Simulation summary

Formula & Space group & Theory & Calculated E_gap [eV] \\
\hline
Ta3Ni2Si & Fd-3m & r²SCAN & 0.0 \\
C8H8ClNO & Cc & HSE & 4.5 \\